First-principles data

Calculations on amorphous Co41B24Ta20Fe15 with DFT (r2SCAN) (remark: a learned potential made the glass; this method failed its lab check) yield a κ<sub>ph</sub> at room temperature of 0.58 W/(m·K). With DFT (r2SCAN), we obtain for amorphous Fe63Zr20P17 (remark: a learned potential made the glass; this method failed its lab check) a κ<sub>ph</sub> at room temperature of 0.71 W/(m·K).